DFT results

Q: What does r2SCAN give for Ca2MgPd2 [Immm]?
A: The resistivity ρ_a at T = 300 K is 6.2 μΩ-cm, the resistivity ρ_b at T = 300 K is 7.2 μΩ-cm and the ρ_c(300 K) is 9.0 μΩ-cm.

Task: estimate the r2SCAN result for SrNiGe [Pnma].
Answer: resistivity ρ_a at T = 300 K 150 μΩ-cm, resistivity ρ_b at T = 300 K 39 μΩ-cm and ρ_c(300 K) 58 μΩ-cm

Task: estimate the r2SCAN result for ScZr3Sn2C2 [P3m1].
Answer: resistivity ρ_a at T = 300 K 18 μΩ-cm and ρ_c(300 K) 59 μΩ-cm

Q: What does PBEsol + spin-orbit coupling give for BiMgPd6 [P4/mmm, no. 123]?
A: The resistivity ρ_a at T = 300 K is 24 μΩ-cm and the ρ_c(300 K) is 28 μΩ-cm.

Task: estimate the PBEsol + spin-orbit coupling result for Ca2Pt3Si [R-3m].
Answer: resistivity ρ_a at T = 300 K 39 μΩ-cm and ρ_c(300 K) 17 μΩ-cm